DFT results

Y2FeRh2Ir2B4 (space group Fmmm) | r²SCAN | incompressibility 207 GPa
hexagonal lithium barium antimonide LiBaSb (space group P6_3/mmc, hexagonal), for T = 300 K | r2SCAN+rVV10 | phonon thermal conductivity along the a axis 3.9 W/m·K | b-direction phonon thermal conductivity kph 3.9 W/m·K | κL along c 3.5 W/m·K
TiNbAl2 (space group I-4m2), Ga substituting for Al (site 1 of 2), 1 in 18 | PBEsol | substitution energy -0.14 eV
orthorhombic cesium potassium gold germanide Cs2KAuGe4 (space group Pmmn, orthorhombic) | r²SCAN | rigidity modulus 8 GPa | Young modulus 22 GPa
orthorhombic rubidium silver thorium telluride RbAgThTe3 (space group Cmcm, orthorhombic) | r2SCAN+rVV10 shifted to the HSE06 gap | long-wavelength limit of the optical refractive index n∞ 2.69 | electronic dielectric constant 7.24 | real refractive index (589 nm) 3.11 | Δn(λ → ∞) 0.216 | birefringence at 589 nm 0.356 | direct absorption edge (α = 1 μm⁻¹) 2.16 eV
triclinic C5H8N6OS2 (space group P-1, triclinic) | r2SCAN+rVV10 | electric field gradient Vzz at O -14.5 ×10²¹ V/m² | (Vxx − Vyy)/Vzz at the O site 0.40 | unsigned quadrupole coupling constant (QCC) of O 8.97 MHz | highest pure quadrupole resonance frequency of oxygen 2.61 MHz
tetragonal lanthanum palladium aluminum germanide La2Pd4Al3Ge (space group P-4m2, tetragonal) | r²SCAN | unsigned quadrupole coupling constant (QCC) of Ge 28.0 MHz | highest pure quadrupole resonance frequency of germanium 4.67 MHz
monoclinic thallium strontium manganese chloride TlSrMnCl5 (space group C2/c, monoclinic) | HSE06 | calculated Eg^dir 5.42 eV | calculated band gap including spin-orbit coupling 5.07 eV
WMoTe3Se (space group P-6m2), at 600 K | r2SCAN+rVV10 | median heat-carrier speed in the least thermally conductive direction 1.3 km s⁻¹ | median phonon lifetime (heat-carrying modes, minimum-κ direction) 76 ps
rhombohedral MgZn3SeTe3 (space group R3m, rhombohedral) | r²SCAN | lowest zone-center optical phonon frequency (negative if imaginary) 33.42 cm-1 | ⟨ε∞⟩ 6.773 | long-wavelength refractive index n∞ averaged over polarisation directions 2.603
monoclinic Tl2H2S (space group C2/m, monoclinic) | r2SCAN+rVV10 | effective mass of electrons in the layer plane 0.26 m0 | electron DOS mass mde 0.48 m0 | conduction band effective density of states Nc at 300 K 8.4e+18 cm^-3 | energy offset of the second conduction band from the first 1.80 eV | hole effective mass 1.9 m0 | in-plane effective mass of holes 3.7 m0
monoclinic Pd2SbTe2 (space group C2/m, monoclinic), 121Sb nuclear gamma resonance (NGR) spectrum | r²SCAN | Sb IS vs. InSb -1.09 mm/s | eQV_zz(Sb) 9.49 mm/s | electric field gradient Vzz at Sb -21.7 ×10²¹ V/m² | (Vxx − Vyy)/Vzz at the Sb site 0.76
cubic cesium lead palladium chloride Cs2PbPdCl6 (space group Fm-3m, cubic) | r2SCAN+rVV10 | electric field gradient Vzz at Cs 0.022 ×10²¹ V/m² | (Vxx − Vyy)/Vzz at the Cs site 0.00 | unsigned quadrupole coupling constant (QCC) of Cs 0.0018 MHz | highest pure quadrupole resonance frequency of cesium 0.0004 MHz | electric field gradient Vzz at Pb -3.21 ×10²¹ V/m² | (Vxx − Vyy)/Vzz at the Pb site 0.00
hexagonal lithium strontium copper phosphide LiSr2CuP2 (space group P-6m2, hexagonal) | r²SCAN | electron occupation of the 3d subshell per copper atom 9.8 | Cu 3d-band center vs. VBM (occupied states) -3.01 eV | electron occupation of the 3p subshell per phosphorus atom 4.8 | P 3p-band center vs. VBM (occupied states) -2.32 eV
orthorhombic Ba2Sr2La2Cu6O13 (space group Fmm2, orthorhombic) | r²SCAN | rigidity modulus 48.4 GPa | Young modulus 127 GPa | Poisson's ratio 0.31 | ρ_calc 6.16 g/cm³ | B 109 GPa | A^U 0.82
monoclinic francium iron bromide FrFe2Br8 (space group C2/m, monoclinic) | HSE06 | largest sphere-integrated Fe moment magnitude 3.88 μ_B | largest sphere-integrated Br moment magnitude 0.15 μ_B
trigonal Ca6N3HBr2 (space group P-3m1, trigonal) | r²SCAN | E_f -1.41 eV/atom
monoclinic CuAgAl intermetallic (space group P2/m, monoclinic) | r²SCAN | incompressibility 121 GPa
CuAuIn2S4 (space group Fmm2), In on Cu's site | r2SCAN with HSE06 band edges (remark: further charges may be stable) | (+2/+1) level relative to the valence band maximum 1.66 eV | (+2/+1) level's depth below the conduction band minimum 0.10 eV | (+1/0) level relative to the valence band maximum 1.70 eV | (+1/0) level's depth below the conduction band minimum 0.06 eV
orthorhombic titanium niobium nitride Ti5Nb3N10 (space group Amm2, orthorhombic) | r²SCAN | mean surface energy of the equilibrium morphology 1.10 J/m2 | percentage area of the main crystallographic form in the equilibrium habit 42 % | equilibrium morphology flatness 1.4 | equilibrium crystal shape (ECS) elongation 1.13 | equilibrium morphology sphericity 0.80 | E_form (5 nm NP) -1.397 eV/atom
triclinic C13H9NO4 (space group P-1, triclinic) | r2SCAN+rVV10 | single-crystal elastic constant C44 3.7 GPa | single-crystal elastic constant C55 9.7 GPa | single-crystal elastic constant C66 10.5 GPa | single-crystal elastic constant C14 0.9 GPa | single-crystal elastic constant C15 3.0 GPa | single-crystal elastic constant C16 8.8 GPa
hexagonal gallium hafnium selenide GaHfSe3 (space group P6_3/mmc, hexagonal) | r2SCAN+rVV10 | incompressibility 34 GPa
orthorhombic zirconium zinc sulfide Zr3ZnS (space group Cmcm, orthorhombic) | r²SCAN | C_abs/V of a small sphere in water (400–700 nm) 16 μm²/μm³ | C_abs/V of a small sphere in water (700–1350 nm) 5.8 μm²/μm³
Hg2Cd3SeS4 (space group I-4m2), (001) surface | r²SCAN (remark: may be polar) | γ_surf 1.23 J/m2